Calculated properties

scheelite-type RbTcO4 (I41/a) / DFT-r2SCAN / electron mass (in the ab plane) 2.8 m_e / electron mass (along c) 7.3 m_e
Y2GeTaN5 (Cmc21), holes / HSE06 + spin-orbit coupling / Seebeck coefficient at 900 K (doping 1e+18 per cm³) 637 μV/K / Seebeck coefficient at 900 K (doping 1e+19 per cm³) 453 μV/K / Seebeck coefficient at 900 K (doping 1e+20 per cm³) 264 μV/K / Seebeck coefficient at 900 K (doping 1e+21 per cm³) 112 μV/K
CdTl2Cl2 (I4/mmm, no. 139) / DFT-r2SCAN / mean electronic relative permittivity 4.796 / long-wavelength refractive index (mean over directions) 2.190
La2NiGa (Amm2, no. 38), double counting: fixed, bands: r2scan, kelvin: 600 / r2SCAN+DMFT at 600 K with a fixed double counting, paramagnetic / paramagnet's gap by DMFT 0.0 eV / mass enhancement by DMFT 1.06 / electronic heat capacity coefficient γ by DMFT, per formula unit 9.3 mJ/(mol K²) / paramagnet's largest lasting local moment along one axis by DMFT 0.04 μB / largest instantaneous local moment along one axis by DMFT 1.00 μB
HfB12 (Fm-3m, no. 225), element: Hf / r2SCAN, harmonic / root-mean-square displacement of Hf along one axis at 298 K by r2SCAN 0.08 Å
TaIr3 (R-3m), (0001) surface, 4.5 Å film / DFT (LDA) / density of states within about 0.2 eV of the Fermi level 1.151 states/eV per atom
melt-quenched amorphous ZrO2, Al replacing Zr (Al_Zr), site average, E_F − E_V = 0, elemental references: fcc Al, omega-phase Zr / DFT-r2SCAN (remark: the same calculation in HSE06 failed its lab check; a learned potential made the glass) / formation energy (charge 0) 4.33 eV / formation energy (charge -1) 4.71 eV
YZn3 (Pnma, no. 62) / DFT-r2SCAN / density 6.56 g/cm³ / energy above competing phases -5 meV/atom / cohesive energy 2.54 eV/atom / states at Fermi level 0.42 per eV per atom
YCuP2 (P4/nmm, no. 129) / DFT-r2SCAN / calculated band gap 0.0 eV
Nb2Te (C2/m) / DFT-r2SCAN / mean Bader basin volume (Nb) 17.5 Å³ / mean Bader basin volume (Te) 27.8 Å³
half-Heusler HfPtGe, +3.6% strain along [001], no Poisson relaxation / DFT-HSE06 / lowest optical phonon at the zone centre (negative if imaginary) 156.5 cm⁻¹
Ca2Sn3O8 (C2/m) / a fit to the RPA's screening (on r2SCAN's bands) / inverse range of the screening 1.39 Å⁻¹
Ra2CaCu2HgO6 (P4/mmm, no. 123) / DFT-r2SCAN / distance to the next valence band of its spin 0.00 eV
Pt5GaSi (P4/mmm, no. 123) / DFT-r2SCAN / states at the Fermi level per eV per atom of its element (Pt 5d) 0.48 / states at the Fermi level per eV per atom of its element (Ga 4s) 0.14 / states at the Fermi level per eV per atom of its element (Ga 4p) 0.12 / states at the Fermi level per eV per atom of its element (Si 3p) 0.24
RbCrTeO6 (P312, no. 149), pressure: 5 GPa / PBEsol0 / largest spin moment on one atom 1.140 μB
FeNb2O7 (P-1, no. 2) / r2SCAN+U+rVV10 / largest atomic moment 3.98 μB / magnetisation 0.00 T
Ca6ZrO8 (Fm-3m), (210) surface / DFT-r2SCAN / surface energy 1.3 J/m2
K11LiMn4O16 (I-42m, no. 121) / r2SCAN+U / density 2.84 g/cm³
Cs3Al2Sb3 (P21/m, no. 11), Gd replacing Cs (Gd_Cs), site multiplicity 2, Wyckoff letter e, coordinates 0.96 0.25 0.6 / r2SCAN+rVV10 with HSE06 band edges / zero phonon line (electron capture at charge +2) 0.75 eV / relaxation energy (electron capture at charge +2) 0.21 eV / mean phonon energy (electron capture at charge +2) 16 meV / emission peak if radiative (electron capture at charge +2) 0.55 eV
Mg3Ir2PtIn3 (P-62m, no. 189) / DFT-r2SCAN / nearest neighbours (Mg–Pt) 2.65 Å / nearest neighbours (Mg–Ir) 2.76 Å / nearest neighbours (Ir–In) 2.85 Å
1T-PtSe2 (P-3m1), neutral Pt interstitial, 27-atom cell / r2SCAN+D3(BJ) / density of states within about 0.4 eV of the Fermi level 0.316 states/eV per atom
Cr2AlSi3 (P4mm) / DFT-r2SCAN / log moment slope with log volume 1.44 / hydrostatic bulk modulus 188 GPa
Sc3S4 (Cmmm, no. 65) / DFT-r2SCAN / calculated band gap 0.0 eV
Ni(111)/scheelite-structured CaWO4(001) / r2SCAN+rVV10 with HSE06 band edges / electron barrier 1.52 eV